[r2SCAN meta-GGA] tetragonal Sr2MgReO6 in I4/m, no. 87: density of states at the Fermi level with spin-orbit coupling = 0.30 per eV per atom
[r2SCAN meta-GGA] monoclinic Y2W4Zn3C3 in C2/c, no. 15: density of states at the Fermi level with spin-orbit coupling = 0.46 per eV per atom, E_coh with spin-orbit coupling = 5.73 eV atom⁻¹
[r2SCAN meta-GGA] orthorhombic Rh3Ir2Pt3 in Immm, no. 71: density of states at the Fermi level with spin-orbit coupling = 1.21 per eV per atom, E_coh with spin-orbit coupling = 5.51 eV atom⁻¹
[r2SCAN meta-GGA] rhombohedral V2Os3Si2 in R3m, no. 160: density of states at the Fermi level with spin-orbit coupling = 0.06 per eV per atom, E_coh with spin-orbit coupling = 6.42 eV atom⁻¹
[r2SCAN meta-GGA] Mg3NiPt2 in Cmmm: density of states at the Fermi level with spin-orbit coupling = 0.24 per eV per atom, E_coh with spin-orbit coupling = 3.95 eV atom⁻¹
[r2SCAN+rVV10] La2NiRhBi4 in P-4m2: density of states at the Fermi level with spin-orbit coupling = 0.72 per eV per atom
[r2SCAN meta-GGA] orthorhombic ScFeIr in Imma, no. 74: density of states at the Fermi level with spin-orbit coupling = 0.59 per eV per atom, E_coh with spin-orbit coupling = 5.68 eV atom⁻¹
[r2SCAN+rVV10] monoclinic SrYAuSe3 in C2/m, no. 12: density of states at the Fermi level with spin-orbit coupling = 0.002 per eV per atom
[r2SCAN meta-GGA] Mg4Pd3Au in R-3m: density of states at the Fermi level with spin-orbit coupling = 0.32 per eV per atom
[r2SCAN meta-GGA] tetragonal TaFe2Ir in P4/mmm, no. 123: density of states at the Fermi level with spin-orbit coupling = 0.62 per eV per atom, E_coh with spin-orbit coupling = 6.01 eV atom⁻¹
[r2SCAN+rVV10] monoclinic FrPtP in P2_1/c, no. 14: density of states at the Fermi level with spin-orbit coupling = 0.19 per eV per atom
[r2SCAN meta-GGA] tetragonal NiIr3 in I4/mmm, no. 139: density of states at the Fermi level with spin-orbit coupling = 0.89 per eV per atom, E_coh with spin-orbit coupling = 5.90 eV atom⁻¹
[r2SCAN+rVV10] tetragonal La4Cu3Sb8 in I-42m, no. 121: density of states at the Fermi level with spin-orbit coupling = 0.33 per eV per atom
[r2SCAN meta-GGA] cubic Hf3ZrBN3 in Pm-3m, no. 221: density of states at the Fermi level with spin-orbit coupling = 0.27 per eV per atom, E_coh with spin-orbit coupling = 7.20 eV atom⁻¹
[r2SCAN meta-GGA] rhombohedral Sr2Pd3Sb in R-3m, no. 166: density of states at the Fermi level with spin-orbit coupling = 0.38 per eV per atom
[r2SCAN meta-GGA] rhombohedral Zr2PtZn16 in R3m, no. 160: density of states at the Fermi level with spin-orbit coupling = 0.28 per eV per atom, E_coh with spin-orbit coupling = 2.36 eV atom⁻¹
[r2SCAN+rVV10] triclinic Gd4CoI5 in P-1, no. 2: density of states at the Fermi level with spin-orbit coupling = 0.13 per eV per atom
[r2SCAN meta-GGA] cubic TaFeRuGe in F-43m, no. 216: density of states at the Fermi level with spin-orbit coupling = 0.30 per eV per atom
[r2SCAN meta-GGA] orthorhombic Hf4IrGa3 in Pmm2, no. 25: density of states at the Fermi level with spin-orbit coupling = 0.48 per eV per atom
[r2SCAN meta-GGA] monoclinic Mg2Pd5Au2 in C2/m, no. 12: density of states at the Fermi level with spin-orbit coupling = 0.40 per eV per atom
[r2SCAN meta-GGA] tetragonal UAu2Si2 in P4/nmm, no. 129: density of states at the Fermi level with spin-orbit coupling = 0.52 per eV per atom
[r2SCAN meta-GGA] tetragonal TaMnAl2 in P4mm, no. 99: density of states at the Fermi level with spin-orbit coupling = 0.44 per eV per atom, E_coh with spin-orbit coupling = 4.64 eV atom⁻¹
[r2SCAN meta-GGA] rhombohedral Ca2NiIr3 in R-3m, no. 166: density of states at the Fermi level with spin-orbit coupling = 0.71 per eV per atom, E_coh with spin-orbit coupling = 5.13 eV atom⁻¹
[r2SCAN meta-GGA] orthorhombic ZrAu3 in Pmmn, no. 59: density of states at the Fermi level with spin-orbit coupling = 0.48 per eV per atom